Computed values

DFT-r2SCAN gives Y4CTe2S in P2/m a conventional cell volume of 190.6 Å³, a number of atoms in the cell of 8 and a volume per atom of 23.82 Å³.
DFT-PBEsol gives Pt4Ge4Te3S in R3 a conventional cell volume (hexagonal axes) of 704.8 Å³, a number of atoms in the cell of 36 and a volume per atom of 19.58 Å³.
rev-vdW-DF2 predicts that CuAu-type InGaP2 has a conventional cell volume (4 atoms) of 92.68 Å³ and a volume per atom of 23.17 Å³.
DFT-r2SCAN predicts that Li3TiN2 in Ia-3 has a conventional cell volume of 902.4 Å³, a number of formula units Z of 16 and a volume per atom of 9.400 Å³.
DFT-r2SCAN gives Ba2 Ca1 Ga2 O6 in I4/mmm a conventional cell volume of 309.5 Å³, a number of formula units Z of 2 and a volume per atom of 14.07 Å³.
PET-MAD-S 1.6 (machine-learned potential) predicts that Pb2 S1 Se1 in R-3m has a conventional cell volume (hexagonal axes) of 337.5 Å³ and a number of formula units Z of 3.
DFT-r2SCAN gives Pb2 Sm1 Sn1 in P4/mmm a conventional cell volume (Z = 1) of 113.2 Å³.
MACE-MPA-0 (machine-learned potential) predicts that As2 In5 Sb3 in Imm2 has a conventional cell volume of 670.1 Å³ and a number of formula units Z of 2.
DFT-HSE06 predicts that Hf4 O12 Sc1 Ta1 in Cmm2 has a conventional cell volume (36 atoms) of 444.6 Å³.
r2SCAN+SOC gives In7 Sn5 in Pmm2 a conventional cell volume (12 atoms) of 323.1 Å³.
DFT-PBE gives cubic SrTiO3 in Pm-3m a conventional cell volume (Z = 1) of 61.22 Å³.
DFT-HSE06 predicts that As1 Ga2 P1 in Pmc21 has a conventional cell volume (8 atoms) of 173.0 Å³.
DFT (LDA) gives B4 Ta1 Ti1 in P6/mmm a conventional cell volume (Z = 1) of 51.09 Å³ and a volume per atom of 8.515 Å³.
r2SCAN+rVV10 predicts that C20H22CdN8O6 in P-1 has a conventional cell volume of 543.2 Å³, a number of atoms in the cell of 57 and a volume per atom of 9.530 Å³.
DFT-r2SCAN predicts that Ba4 K1 Mg4 Na7 O32 P8 in P1 has a conventional cell volume (56 atoms) of 687.1 Å³ and a volume per atom of 12.27 Å³.
PET-OMat-S (machine-learned potential) predicts that willemite-II Si3N4 has a conventional cell volume of 273.4 Å³ and a number of formula units Z of 4.